First-principles data

With PBEsol, we obtain for InSn (P4/mmm, tetragonal) (remark: doubtful: the cell and its end members may not have kept one structure) a ΔH_mix from the I4/mmm end members In and Sn of 6.003 meV/atom.